Calculated properties

P-3m1 Ag2F(01-11) on Fm-3m ZrO2(111) / r2SCAN+rVV10 / d_min (film–substrate): 2.07 Å / interfacial dipole shift: -0.37 eV
Fm-3m TaC (100)/P-62m TaN (11-20) interface / r2SCAN+rVV10 / d_min (film–substrate): 2.17 Å
Pm-3m RuAl(100) on P63/m Si3N4(10-10) / r2SCAN+rVV10 / d_min (film–substrate): 2.14 Å / interfacial dipole shift: -1.18 eV
P-6m2 MoC(11-20) on P21 HfZrO4(10-2) [ferroelectric hafnia (210)] / r2SCAN+rVV10 / d_min (film–substrate): 1.99 Å / interfacial dipole shift: 0.56 eV
P63/mmc Ti2AlN (0001)/C2/m MnPS3 (001) interface / r2SCAN+rVV10 / d_min (film–substrate): 2.33 Å / interfacial dipole shift: -0.650 eV
P42/mnm RuO2 (110)/P-4m2 HgCdTe2 (001) [zincblende (100)] interface / r2SCAN+rVV10 / d_min (film–substrate): 1.99 Å / interfacial dipole shift: 1.42 eV
Cmcm YSi (010)/Pbcn AlTaO4 (001) interface / r2SCAN+rVV10 / d_min (film–substrate): 2.20 Å / interfacial dipole shift: -1.75 eV
Fm-3m K2O(111) on Fd-3m C(111) / r2SCAN+rVV10 / d_min (film–substrate): 2.86 Å
P4/mmm SrNb4O6(001) on P63/mmc CaIn2P2(10-10) / r2SCAN+rVV10 / d_min (film–substrate): 2.19 Å / interfacial dipole shift: -1.47 eV
P63/mmc AuSn(0001) on F-43m ZnS(110) / r2SCAN+rVV10 / d_min (film–substrate): 2.46 Å
Pnma SrCO3 (100)/Fd-3m Si (111) interface / r2SCAN+rVV10 / d_min (film–substrate): 1.79 Å
Pm-3m ThTe (100)/Pca21 CoAsS (010) interface / r2SCAN+rVV10 / d_min (film–substrate): 2.62 Å / interfacial dipole shift: -0.94 eV
Fm-3m Au (100)/P42/mnm CoF2 (110) interface / r2SCAN+rVV10 / d_min (film–substrate): 2.47 Å / interfacial dipole shift: -0.525 eV
Fm-3m YH2 (111)/Fm-3m Rb2O (111) interface / r2SCAN+rVV10 / d_min (film–substrate): 2.87 Å / interfacial dipole shift: 1.38 eV
I4/mmm Gd2BiO2(101) on Pbca HfO2(010) / r2SCAN+rVV10 / d_min (film–substrate): 2.04 Å / interfacial dipole shift: -1.50 eV
I4/m Hf5Te4 (100)/P3121 Te (10-10) interface, coincidence cell 2 / r2SCAN+rVV10 / d_min (film–substrate): 2.83 Å / interfacial dipole shift: -1.30 eV
Fm-3m TiC (100)/I41md TaAs (001) interface / r2SCAN+rVV10 / d_min (film–substrate): 2.12 Å / contact potential difference (CPD): 0.195 eV
Pmmn Cu3Sn(001) on F-43m AlP(100), fit 2 / r2SCAN+rVV10 / d_min (film–substrate): 2.23 Å / interfacial dipole shift: -1.03 eV
R3m NiS (11-20)/F-43m ZnTe (110) interface / r2SCAN+rVV10 / d_min (film–substrate): 2.37 Å / interfacial dipole shift: 0.56 eV
P4/mmm MnPt (001)/P4mm PbTiO3 (100) interface / r2SCAN+rVV10 / d_min (film–substrate): 1.98 Å / interfacial dipole shift: 0.83 eV
R-3m MoB2 (10-14)/Pnma LaRhO3 (001) interface / r2SCAN+rVV10 / d_min (film–substrate): 1.42 Å / interfacial dipole shift: 0.720 eV
P-43m Cu3TaS4 (100)/P4mm BaTiO3 (100) interface / r2SCAN+rVV10 / d_min (film–substrate): 1.99 Å / interfacial dipole shift: -1.04 eV
Cmcm ZrSi2 (001)/I41/amd HfSiO4 (110) interface / r2SCAN+rVV10 / d_min (film–substrate): 1.82 Å / interfacial dipole shift: 0.30 eV
Fm-3m LaSe (100)/I41md TaP (001) interface / r2SCAN+rVV10 / d_min (film–substrate): 2.62 Å / contact potential difference (CPD): -2.17 eV